monoclinic HfO$_2$ [P2$_1$/c], substitutional Zr impurity at the Hf site neighboring a substitutional W impurity at the Hf site (ZrHf–WHf) by DFT-HSE06 (remark: some electrons of W_Hf–Zr_Hf(-3) may be the host's own) => metastable trap level E$_t$ − E$_v$ (−2/−3) 5.08 eV, metastable trap depth E$_c$ − E$_t$ (−2/−3) 0.60 eV
ordered Hf$_{0.5}$Zr$_{0.5}$O$_2$ [Pc], substitutional Y impurity at the Zr site neighboring a substitutional Al impurity at the Hf site (YZr–AlHf), an ordered alloy by DFT-r2SCAN => metastable trap level E$_t$ − E$_v$ (−1/−2) 0.58 eV